the C2Te2F6 (1 0 0) surface (P2_1/c) was studied in r2SCAN+D4, where its surface energy equals 0.1 J/m2.

Within r²SCAN, the GdIr3O6 (0 0 1) surface (C2/m) is found to have a surface energy of 1.2 J/m2.

the PdP2O6 (2 1 0) surface (Pmna) (terminated by a half layer of O over PO) was studied in r²SCAN, where its surface energy equals 0.9 J/m2.

the Sc3Pd4Ge4 (1 1 0) surface (Immm) was studied in r2SCAN+rVV10, where its surface energy equals 1.6 J/m2.

Within r²SCAN, the (100) surface of BaGeAs2 (I-42d) is found to have a surface energy of 0.6 J/m2.

the Y4AuTe3 (2 0 1) surface (Cmmm) was studied in r2SCAN+rVV10, where its surface energy equals 0.7 J/m2.

the Mg4NiV3P16O48 (1 1 0) surface (P-1) was studied in r2SCAN+U (remark: may be polar), where its surface energy equals 0.9 J/m2.

the HgAl2Te4 (1 1 0) surface (I-4) was studied in r2SCAN+rVV10 (remark: may be polar), where its surface energy equals 0.6 J/m2.

Within SevenNet-l3i5 (machine-learned potential), the LaZnAs2 (1 0 0) surface (P4/nmm) (t_film = 8.1 Å) is found to have a surface energy of 0.6 J/m2.

the BaSr3In6Ga2Ge15 (11-23) surface (R3) was studied in r²SCAN (remark: perhaps lowered by a distortion), where its surface energy equals 0.7 J/m2.

the SrMgGe3 (0 0 1) surface (Cmcm) (t_film = 8.1 Å) was studied in HSEsol (remark: doubtful: it includes the strain energy of another functional's geometry), where its surface energy equals 0.7 J/m2.

Within r²SCAN, the TbCu4Cd (1 0 0) surface (F-43m) is found to have a surface energy of 1.6 J/m2.

The (001) surface of CuPd2Te2 (C2) was studied in r²SCAN, where its surface energy equals 0.5 J/m2.

The (0 1 1) face of uzonite (tetraarsenic pentasulfide) was studied in r2SCAN+rVV10, where its surface energy equals 0.2 J/m2.

Within r²SCAN, the Fe2Pt (1 1 2) surface (I4_1/amd) is found to have a surface energy of 2.1 J/m2.

the Ru2O5 (1 1 -1) surface (C2/c) was studied in r²SCAN, where its surface energy equals 1.1 J/m2.

the Gd3AlO (1 0 0) surface (Pm-3m) was studied in r2SCAN+rVV10, where its surface energy equals 1.2 J/m2.

the Sb3Te2S2 (3 1 0) surface (C2/m) was studied in r2SCAN+rVV10, where its surface energy equals 0.2 J/m2.

The (100) surface of ReO2 (Pbcn) was studied in r2SCAN+rVV10, where its surface energy equals 2.4 J/m2.

the ZnMnSnF6 (10-12) surface (P-31c) (terminated by 2 F over F) was studied in r2SCAN+U, where its surface energy equals 0.3 J/m2.

Within r2SCAN+rVV10, the K2PdSe2 (0 1 1) surface (Immm) (terminated by K over Se) is found to have a surface energy of 0.4 J/m2.

Within r2SCAN+rVV10, the Ge5Te4Se (10-17) surface (R3m) is found to have a surface energy of 0.4 J/m2.

Within r²SCAN, the (0 1 0) face of IrTe2 (iridium ditelluride) (C2/m) (terminated by IrTe2 over IrTe2) is found to have a surface energy of 1.0 J/m2.

the LiCa3Ni (1 0 1) surface (P2_1/m) (spin polarisation off) was studied in r²SCAN, where its surface energy equals 0.5 J/m2.

the SrTi7Ta8C16 (0 1 -3) surface (P-1) was studied in GGA-PBEsol, where its surface energy equals 1.4 J/m2.

Within r2SCAN+rVV10, the BeGeSb2 (1 1 0) surface (I-42d) is found to have a surface energy of 0.9 J/m2.

the Ti2AlN (10-11) surface (P6_3/mmc) (terminated by a half layer of N over Al) was studied in r²SCAN, where its surface energy equals 2.1 J/m2.

Within MS-PBEl, the Mg2PdBi (1 1 0) surface (P4/mmm) (t_film = 9.3 Å) (remark: doubtful: it includes the strain energy of another functional's geometry) is found to have a surface energy of 0.7 J/m2.

Within r²SCAN, the Li2AgF4 (1 1 -1) surface (P2_1/c) is found to have a surface energy of 0.4 J/m2.

The (1 1 0) face of FeSi2 (iron disilicide) (P4/mmm) was studied in r²SCAN, where its surface energy equals 1.8 J/m2.

Within r²SCAN, the Nd5Ir2Pb (0 0 1) surface (I4/mcm) is found to have a surface energy of 0.8 J/m2.

Within r²SCAN, the AgAlSi2As4 (2 1 1) surface (I-4) (remark: may be polar) is found to have a surface energy of 0.7 J/m2.